DFT results

DFT-r2SCAN gives Cu₂BaGeSe₄ in P3₁21 a total magnetic moment per atom of 0.00 μ_B/atom.

DFT-r2SCAN predicts that Ba2TaVS6 in C2/m has a total magnetic moment per atom of 0.00 μ_B/atom.